Simulation summary

We ran PET-OMat-S (machine-learned potential) on WTaCSi (Pmm2) and found that its ΔHf is -0.04 eV/atom. When CrMn2AlB4 (Pmmm) is calculated with PBEsol, the ΔHf is -0.47 eV/atom. When Ba3HfS5 (P4/mmm) is calculated with r2SCAN+rVV10, the ΔHf is -2.27 eV/atom. We ran PBE on Mg2Ni2B3C2 (I4/mmm) and found that its ΔHf is -0.11 eV/atom. We ran r²SCAN on KPd4S8 (P-1) and found that its ΔHf is -0.42 eV/atom. We ran r2SCAN+D4 on Hf2TiS6 (P-31m) and found that its ΔHf is -1.70 eV/atom. We ran r2SCAN+rVV10 on FeSi4P4 (P1) and found that its ΔHf is -0.28 eV/atom. When K2VF6 (C2/m) is calculated with r2SCAN+U, the ΔHf is -3.17 eV/atom. We ran PBEsol on ordered Nb0.5Ta0.5Mo (Fm-3m) and found that its ΔHf is -0.16 eV/atom. When AgC5N6H3 (P2_1/c) is calculated with r2SCAN+D4, the ΔHf is 0.20 eV/atom. When LaRuGeSi2 (I4mm) is calculated with r²SCAN, the ΔHf is -0.72 eV/atom. We ran r²SCAN on AgGaTeSe (Pmm2) and found that its ΔHf is -0.39 eV/atom. We ran r²SCAN on LuPaO4 (I4_1/amd) and found that its ΔHf is -3.98 eV/atom. When SrMn2Si2 (I4/mmm) is calculated with PBE, the ΔHf is -0.32 eV/atom. We ran r²SCAN on LiPd4Cd3 (P4/mmm) (ISPIN = 1) and found that its ΔHf is -0.45 eV/atom. When Cd(OH)F (Pmn21) is calculated with optB86b-vdW, the ΔHf is -1.58 eV/atom. When KCl·H2O (Pmma) is calculated with r2SCAN+rVV10, the ΔHf is -1.53 eV/atom. We ran HSEsol on Ba2Cd2As3 (C2/m) and found that its ΔHf is -0.92 eV/atom. When ScCoSi (P-62m) is calculated with r²SCAN, the ΔHf is -0.70 eV/atom. When (NO2)AgF4 (I4/m) is calculated with r2SCAN+rVV10, the ΔHf is -0.79 eV/atom. When Na3ScBr6 (C2) is calculated with r2SCAN+rVV10, the ΔHf is -1.86 eV/atom. When Zr6AuIn (Fm-3m) is calculated with r²SCAN, the ΔHf is -0.28 eV/atom. When FeCoAlSi (F-43m) is calculated with r²SCAN, the ΔHf is -0.40 eV/atom. We ran r2SCANh on LuTaO4 (I4_1md) and found that its ΔHf is -3.46 eV/atom.